Simulation summary

At the BEEF-vdW level, BiTlNaCs (#160) shows a calculated direct gap Eg,dir of 0.811 eV.